Computed values

Compound, Symmetry, Theory, S quadrupolar coupling constant CQ (absolute value) [MHz], Highest S NQR frequency [MHz]
LiEu(SO4)2, P-4n2, DFT-r2SCAN, 3.30, 1.68